DFT results

crystal; symmetry; theory; formation energy [eV per atom]; measured
Li3Fe2InO6; C2/m; r2SCAN+U; -1.93; -
Ti2CBi2; P6_3/mmc, No. 194; r2SCAN; -0.53; -
Lu2SnC; P6_3/mmc, No. 194; r2SCAN; -0.70; -
BaNiP; Pnma, No. 62; r2SCAN; -0.96; -
LiErS2; R-3m, No. 166; r2SCAN; -2.13; -
La4C2Cl5; Immm; r2SCAN+rVV10; -2.03; -
LiInGeTe4; I-4, No. 82; r2SCAN+rVV10; -0.44; -
PoO2; Pbcn; r2SCAN; -1.08; PoO2 (cubic, Fm-3m): formation enthalpy -0.871 eV/atom (298.15 K)